{"formula": "RuNiCo4", "sg": "C2/m, monoclinic", "case": "lattice parameters set to RuIrCo4 values", "xc": "PBEsol+DMFT", "Sommerfeld coefficient [mJ/(mol K²)]": 164.22}